Simulation summary

| Formula | Symmetry | Functional | Result |
|---|---|---|---|
| Mn2Pd5Au | Pbam | DFT-r2SCAN | saturation magnetization 0.90 T; spin polarization at the Fermi level -33 % |
| Tl₃PuS₃ | P2₁/m | r²SCAN+rVV10 | saturation magnetization 0.28 T |
| Mn₂Co₄GaGe | R-3m | DFT-r2SCAN | saturation magnetization 1.18 T; spin polarization at the Fermi level 56 % |
| Sr₃GdRhO₆ | R-3c | DFT-r2SCAN | saturation magnetization 0.52 T |
| Ni₅SnB | P4/mmm | DFT-r2SCAN | saturation magnetization 0.053 T; spin polarization at the Fermi level -31 % |
| Na₂Ni₂TiS₄ | C2/m | DFT-r2SCAN | saturation magnetization 0.13 T; spin polarization at the Fermi level -53 % |
| Ce2PuTaN6 | P21/c | DFT-r2SCAN | saturation magnetization 0.26 T |
| Tl₂CuPdCl₆ | I4/mmm | DFT-r2SCAN | saturation magnetization 0.029 T; spin polarization at the Fermi level -17 % |